Crystal; Space group; Theory; Result
half-Heusler TiCoAs; #216; SevenNet-l3i5+D3(BJ) (machine-learned potential); cell volume (Z = 4) 172.6 Å³
SrCaTiSnO6; #47; DFT (PBEsol); "cell volume 123.8 Å³; number of atoms in the cell 10"